First-principles data

[HISS] ScPt8 [I4/mmm, #139]: theoretical band-gap energy = 0.00 eV
[PBEsol] Pd2Ag3 [C2/m, #12]: wavenumber of the lowest-lying optical phonon at the Brillouin zone centre (negative if imaginary) = 121.6 1/cm
[r²SCAN] Zr2ZnC [Cmcm, #63]: net magnetic moment μ = 0.00 μB/atom
[r²SCAN] CaLaSi2 [Pmc21]: N_3d(E_F) of Ca in states/(eV·Ca atom) = 0.46, N_5d(E_F) of La in states/(eV·La atom) = 1.01, N_4f(E_F) of La in states/(eV·La atom) = 0.086, N_3p(E_F) of Si in states/(eV·Si atom) = 0.24